DFT results

Calculations on HfTiCoIn (space group P4mm, tetragonal) (uniaxially strained by -1% along [110]) with PBEsol+DMFT yield an electronic specific heat coefficient Cel/T of 16.924 mJ/(mol K²).
Calculations on La7GaBi2N2 (space group I4/mmm) with r²SCAN+rVV10 yield an energy above the ground-state hull of 19 meV/atom, a cohesive energy of 5.07 eV per atom, a density of states at the Fermi level of 0.65 per eV per atom, a bare electronic specific heat coefficient γ of 18.5 mJ/(mol K²), a density of 7.33 g cm⁻³ and a heat of formation with spin-orbit effects included of -1.119 eV per atom.
With PBEsol+DMFT, we obtain for Hf3RuC2N2 (space group R-3m) (on the lattice of Hf3TaC2N2) an electronic specific heat coefficient Cel/T of 7.152 mJ/(mol K²).
Calculations on HfRhCuIn (space group F-43m, cubic) with DFT (r2SCAN) yield an energy above the ground-state hull of 47 meV/atom, a cohesive energy of 5.02 eV per atom, a density of states at the Fermi level of 0.55 per eV per atom, a bare electronic specific heat coefficient γ of 5.16 mJ/(mol K²), a density of 11.57 g cm⁻³ and a heat of formation with spin-orbit effects included of -0.500 eV per atom.